* AgAu5Pd6 (space group P2/m): EAM (force field) volume of the unit cell (12 atoms) 189.5 Å³
* NbTaCN (space group P3m1): GGA-PBEsol conventional cell volume (4 atoms) 53.21 Å³
* Zn12Nb3Ta (space group P-6m2): HSE06 hybrid DFT unit cell volume 254.7 Å³, number of formula units Z 1, volume per atom 15.92 Å³
* GeClI (space group Pnma): rVV10 cell volume V (12 atoms) 367.2 Å³
* TiCs2BrICl4 (space group I4mm): optB88-vdW unit cell volume (Z = 2) 583.5 Å³
* 2H-cuprous aluminate: DFT-LDA cell volume V 76.74 Å³, number of atoms in the cell 8
* MgAgAsO4 (space group Cmcm): MACE-MPA-0+D3(BJ) (machine-learned potential) unit cell volume 343.8 Å³, number of formula units Z 4
* NiTmSi (space group Pnma): GGA-PBE unit cell volume 198.5 Å³, number of atoms in the cell 12
* CuRu (space group Pm-3m): PET-OMat-S (machine-learned potential) unit cell volume (Z = 1) 25.70 Å³
* CrMo5W2N8 (space group Pm): SevenNet-0 (machine-learned potential) unit cell volume 162.2 Å³, number of formula units Z 1, volume per atom 10.14 Å³
* Ba3Hf4Ta4O21 (space group P3c1): r2SCAN meta-GGA volume of the unit cell (64 atoms) 908.8 Å³, volume per atom 14.20 Å³
* hcp Li (space group P63/mmc): PET-OMat-S (machine-learned potential) volume of the conventional unit cell 40.17 Å³, number of atoms in the cell 2
* NbHf3O8 (space group P4/mmm): r2SCAN meta-GGA unit cell volume 127.9 Å³, number of atoms in the cell 12
* Si3P5 (space group Pm-3m): GGA-PBEsol unit cell volume 118.4 Å³, number of formula units Z 1
* Ga2HfLa (space group Cmmm): vdW-DF2 unit cell volume (Z = 2) 192.5 Å³
* half-Heusler PtErSb: r2SCAN meta-GGA unit-cell volume (Z = 4) 280.8 Å³
* rock-salt SnSe (space group Fm-3m): PET-OMat-S (machine-learned potential) volume of the unit cell 222.2 Å³, number of formula units Z 4, volume per atom 27.77 Å³
* ScLaSbTe (space group R3m): r2SCAN+SOC unit-cell volume (hexagonal axes, 12 atoms) 359.3 Å³
* Co2MnB3 (space group Pnma): r2SCAN meta-GGA volume of the conventional unit cell 189.6 Å³, number of atoms in the cell 24, volume per atom 7.900 Å³
* ordered Zr0.5Hf0.25Ti0.25O2 (space group Immm): GGA-PBEsol cell volume (24 atoms) 288.9 Å³
* LiLa2NbO6 (space group P21/c): r2SCAN meta-GGA unit cell volume 258.1 Å³, number of formula units Z 2, volume per atom 12.90 Å³
* C24H15F6O8PSe8 (space group P-1): r2SCAN+D3(BJ) unit cell volume (Z = 1) 734.9 Å³
* Sc7Na3S12 (space group P2/m): r2SCAN meta-GGA volume of the conventional unit cell (22 atoms) 455.4 Å³, volume per atom 20.70 Å³
* ordered Mg0.5Cd2.5Y4Ag (space group I4/mmm): PET-MAD-S 1.6 (machine-learned potential) conventional cell volume 820.6 Å³, number of atoms in the cell 32
* Sn4Pt (space group Ccce): PET-MAD-S 1.6 (machine-learned potential) volume of the conventional unit cell 480.5 Å³, number of formula units Z 4, volume per atom 24.02 Å³
* Ga3BAs4 (space group Cm): GGA-PBEsol conventional cell volume (Z = 2) 326.7 Å³
* ZnWTi2 (space group Fm-3m): r2SCAN meta-GGA unit cell volume (16 atoms) 248.6 Å³
* AlGaInAs3 (space group P3m1): GGA-PBE cell volume 153.6 Å³, number of formula units Z 1, volume per atom 25.60 Å³
* silicon mononitride (space group Pnnm): DFT-LDA unit cell volume 97.67 Å³, number of atoms in the cell 8
* Ba2LiInO4 (space group P4/mmm): GGA-PBEsol volume of the conventional unit cell (Z = 1) 141.8 Å³, volume per atom 17.72 Å³
* ordered K0.5Li0.5Ta0.5Nb0.5O3 (space group R3): GGA-PBE conventional cell volume (hexagonal axes, 30 atoms) 386.7 Å³
* NiAlBaGe2 (space group F222): BEEF-vdW cell volume (20 atoms) 423.9 Å³